Simulation summary

## wurtzite CdS (P63mc)
MS2 results
unit cell volume: 101.7 Å³
number of atoms in the cell: 4
volume per atom: 25.42 Å³

## CaMg₂Ag₄ (I4/mmm)
DFT (PBEsol) results
volume of the conventional unit cell (Z = 2): 276.3 Å³

## Fe₅Ni₇ (C2/m)
PET-OMat-S (machine-learned potential) results
unit cell volume: 268.0 Å³
number of formula units Z: 2

## CsYLuBr₇ (Amm2)
HSE06 hybrid DFT results
conventional cell volume (20 atoms): 719.5 Å³
volume per atom: 35.98 Å³

## PbPdBr₆ (R-3)
r2SCAN+rVV10 results
unit cell volume (hexagonal axes): 723.8 Å³
number of atoms in the cell: 24

## WRu₆Ti₅ (Cmmm)
r2SCAN meta-GGA results
unit cell volume (Z = 2): 347.2 Å³

## Au₂AlGaSSe₃ (P1)
DFT (PBEsol) results
unit cell volume (8 atoms): 181.2 Å³

## Na₃Sr₃Sb₂P (P-62m)
r2SCAN+rVV10 results
cell volume V (Z = 1): 265.4 Å³
volume per atom: 29.49 Å³

## LaB₂N₃ (P6₃/mcm)
r2SCAN+rVV10 results
unit cell volume: 137.9 Å³
number of atoms in the cell: 12

## Ba₂PbTeO₆ (C2/m)
r2SCAN meta-GGA results
cell volume (20 atoms): 324.8 Å³

## Sn₂CuIn (P4/mmm)
PET-OMAD-S (machine-learned potential) results
remark: doubtful: it relaxed to a cell whose proportions differ from the given one's by over 8%
unit cell volume (Z = 1): 88.38 Å³

## VNi3Zn2 (P4/mmm)
r2SCAN meta-GGA results
volume of the unit cell: 69.48 Å³
number of atoms in the cell: 6

## Bi₄Te₂Se (R-3m)
PBE+D3(BJ) results
unit-cell volume (hexagonal axes): 681.4 Å³
number of formula units Z: 3

## Pb2PtO6 (Pmn21)
r2SCAN meta-GGA results
cell volume V (18 atoms): 248.9 Å³
volume per atom: 13.83 Å³

## LiGeCl3 (R3c)
r2SCAN+rVV10 results
unit-cell volume (hexagonal axes, Z = 6): 720.9 Å³

## Sc₃AlO₆ (R-3)
DFT (PBE) results
unit cell volume (hexagonal axes, 60 atoms): 673.8 Å³